According to r2SCAN, Hf1 La1 Zn2 in No. 123 has a mean Bader effective charge QB of La of 1.02 e, a mean Bader effective charge QB of Hf of 1.14 e and a mean Bader effective charge QB of Zn of -1.08 e.
According to r2SCAN+rVV10, Ag1 Au1 Se2 Te2 in No. 13 has a mean Bader effective charge QB of Ag of 0.23 e, a mean Bader effective charge QB of Au of -0.08 e, a mean Bader effective charge QB of Te of 0.23 e and a mean Bader effective charge QB of Se of -0.30 e.
According to r2SCAN, Ca3 Cd4 O8 Zn1 in No. 12 has a mean Bader effective charge QB of Ca of 1.54 e, a mean Bader effective charge QB of Cd of 1.21 e, a mean Bader effective charge QB of Zn of 1.28 e and a mean Bader effective charge QB of O of -1.34 e.
At the r2SCAN level, Ga2 In1 Ir2 Ni1 Zr3 in No. 38 shows a mean Bader effective charge QB of Zr of 1.67 e, a mean Bader effective charge QB of Ni of -0.87 e, a mean Bader effective charge QB of Ir of -1.93 e, a mean Bader effective charge QB of In of -0.07 e and a mean Bader effective charge QB of Ga of -0.10 e.
At the r2SCAN level, Al3 Y3 Zn1 in No. 12 shows a mean Bader effective charge QB of Y of 1.50 e, a mean Bader effective charge QB of Zn of -1.48 e and a mean Bader effective charge QB of Al of -1.01 e.
At the r2SCAN level, half-Heusler ZrRhBi shows a mean Bader effective charge QB of Zr of 1.62 e, a mean Bader effective charge QB of Rh of -1.32 e and a mean Bader effective charge QB of Bi of -0.30 e.
According to r2SCAN+U+rVV10, Na6VBr8 in Fm-3m has a mean Bader effective charge QB of Na of 0.87 e, a mean Bader effective charge QB of V of 1.36 e and a mean Bader effective charge QB of Br of -0.82 e.
According to r2SCAN, Ag3InF6 in P21/c has a mean Bader effective charge QB of Ag of 0.79 e, a mean Bader effective charge QB of In of 2.17 e and a mean Bader effective charge QB of F of -0.76 e.
At the r2SCAN+rVV10 level, C8H4F4N2O in No. 2 shows a mean Bader effective charge QB of C of 0.72 e, a mean Bader effective charge QB of H of 0.20 e, a mean Bader effective charge QB of O of -1.26 e, a mean Bader effective charge QB of N of -1.32 e and a mean Bader effective charge QB of F of -0.67 e.
At the r2SCAN level, Ag1 Al2 Sc1 in No. 123 shows a mean Bader effective charge QB of Sc of 1.41 e, a mean Bader effective charge QB of Ag of -1.26 e and a mean Bader effective charge QB of Al of -0.08 e.
At the r2SCAN level, Au6 Ca1 Cu6 in No. 71 shows a mean Bader effective charge QB of Ca of 1.46 e, a mean Bader effective charge QB of Cu of 0.21 e and a mean Bader effective charge QB of Au of -0.45 e.
According to r2SCAN, Au4 In3 Y2 in No. 164 has a mean Bader effective charge QB of Y of 1.76 e, a mean Bader effective charge QB of Au of -1.07 e and a mean Bader effective charge QB of In of 0.26 e.
According to r2SCAN, Ir1 Mg1 Rh1 Zn1 in No. 216 has a mean Bader effective charge QB of Mg of 1.61 e, a mean Bader effective charge QB of Rh of -0.76 e, a mean Bader effective charge QB of Ir of -1.30 e and a mean Bader effective charge QB of Zn of 0.45 e.
At the r2SCAN level, Al6 Co1 La1 in No. 123 shows a mean Bader effective charge QB of La of 1.29 e.
At the r2SCAN level, NbMn2Al5 in I4/mmm shows a mean Bader effective charge QB of Nb of -0.50 e, a mean Bader effective charge QB of Mn of -0.86 e and a mean Bader effective charge QB of Al of 0.45 e.
According to r2SCAN, Au5 Ca2 Ga4 in No. 69 has a mean Bader effective charge QB of Ca of 1.48 e, a mean Bader effective charge QB of Au of -0.86 e and a mean Bader effective charge QB of Ga of 0.34 e.
At the r2SCAN level, Ga4 Ir5 W1 in No. 123 shows a mean Bader effective charge QB of W of 1.04 e, a mean Bader effective charge QB of Ir of -0.89 e and a mean Bader effective charge QB of Ga of 0.86 e.
At the r2SCAN level, Ba1 In2 Mg9 in No. 141 shows a mean Bader effective charge QB of Ba of 1.11 e and a mean Bader effective charge QB of In of -3.68 e.
According to r2SCAN, Ba2 F4 Mo1 O3 in No. 9 has a mean Bader effective charge QB of Ba of 1.73 e, a mean Bader effective charge QB of Mo of 2.87 e, a mean Bader effective charge QB of O of -1.02 e and a mean Bader effective charge QB of F of -0.82 e.
At the r2SCAN level, Cu2MgF8 in P21/c shows a mean Bader effective charge QB of Cu of 1.62 e, a mean Bader effective charge QB of Mg of 1.81 e and a mean Bader effective charge QB of F of -0.63 e.
According to r2SCAN+rVV10, C16H18N2O9 in No. 1 has a mean Bader effective charge QB of C of 0.43 e, a mean Bader effective charge QB of H of 0.40 e, a mean Bader effective charge QB of O of -1.26 e and a mean Bader effective charge QB of N of -1.37 e.
According to r2SCAN+rVV10, C15H12N6OPbS2 in No. 2 has a mean Bader effective charge QB of Pb of 1.41 e, a mean Bader effective charge QB of C of 0.34 e, a mean Bader effective charge QB of O of -1.23 e, a mean Bader effective charge QB of N of -1.20 e, a mean Bader effective charge QB of H of 0.13 e and a mean Bader effective charge QB of S of 0.17 e.
According to r2SCAN, Ge2 Ho1 Pt1 in No. 71 has a mean Bader effective charge QB of Ho of 1.67 e, a mean Bader effective charge QB of Pt of -1.38 e and a mean Bader effective charge QB of Ge of -0.15 e.
According to r2SCAN+rVV10, phosphorus(V) fluoride in No. 87 has a mean Bader effective charge QB of P of 3.98 e and a mean Bader effective charge QB of F of -0.80 e.
According to r2SCAN+U, K3UGe2O8 in P-3m1 has a mean Bader effective charge QB of K of 0.86 e, a mean Bader effective charge QB of U of 2.90 e, a mean Bader effective charge QB of Ge of 2.41 e and a mean Bader effective charge QB of O of -1.29 e.
At the r2SCAN+rVV10 level, cerium sulfide iodide in No. 61 shows a mean Bader effective charge QB of Ce of 1.89 e, a mean Bader effective charge QB of S of -1.23 e and a mean Bader effective charge QB of I of -0.67 e.
According to r2SCAN, Fr2BaP2O6 in R-3m has a mean Bader effective charge QB of Fr of 0.89 e, a mean Bader effective charge QB of Ba of 1.69 e, a mean Bader effective charge QB of P of 3.02 e and a mean Bader effective charge QB of O of -1.58 e.
At the r2SCAN level, Co1 Ga1 Y2 in No. 11 shows a mean Bader effective charge QB of Y of 1.47 e, a mean Bader effective charge QB of Co of -1.54 e and a mean Bader effective charge QB of Ga of -1.41 e.
According to r2SCAN, C1 Ga1 La1 Ru2 in No. 63 has a mean Bader effective charge QB of La of 1.65 e, a mean Bader effective charge QB of Ru of -0.32 e, a mean Bader effective charge QB of Ga of 0.02 e and a mean Bader effective charge QB of C of -1.03 e.
At the r2SCAN level, Al2 Mg1 Sc4 Zn1 in No. 166 shows a mean Bader effective charge QB of Sc of 1.29 e, a mean Bader effective charge QB of Mg of 1.26 e, a mean Bader effective charge QB of Zn of -1.39 e and a mean Bader effective charge QB of Al of -2.51 e.
According to r2SCAN, In1 Pd2 Th2 in No. 127 has a mean Bader effective charge QB of Th of 1.66 e, a mean Bader effective charge QB of Pd of -1.39 e and a mean Bader effective charge QB of In of -0.53 e.
According to r2SCAN+rVV10, F1 Se1 Tl3 in No. 11 has a mean Bader effective charge QB of Tl of 0.57 e, a mean Bader effective charge QB of Se of -0.89 e and a mean Bader effective charge QB of F of -0.80 e.